Simulation summary

Q: What does r²SCAN give for Ag2Ga2Y in P4/nmm?
A: The average Bader charge of Y is 1.73 e, the average Bader charge of Ag is -0.75 e and the average Bader charge of Ga is -0.12 e.

Q: What does r²SCAN+rVV10 give for Cs2Zn3Se4 in Ibam?
A: The m_e* (DOS) is 0.22 m₀, the effective density of states for electrons at T = 300 K is 2.6e+18 per cm³, the energy difference between the first and second conduction bands is 0.49 eV, the effective mass (holes) is 1.8 m₀, the density-of-states mass m_d* for holes is 2.7 m₀ and the valence-band effective DOS at 300 K is 1.1e+20 per cm³.

Task: estimate the r²SCAN result for CeRh2Si in Cmcm (remark: metallic, and in good metals electrons carry most of the heat).
Answer: bulk modulus divided by modulus of rigidity 2.69, longitudinal wave velocity 4.88 km/s, transverse sound velocity 2.43 km/s, mean sound speed 2.73 km/s, Debye temp. 308 K and theoretical minimum κ_L 0.78 W/m-K

Task: estimate the r²SCAN+rVV10 result for Pnma SrIn2O4(001) on Fd-3m Si(111).
Answer: ideal work of separation 2.18 J/m², minimum distance across the interface d_min 1.71 Å and interfacial dipole shift -1.50 eV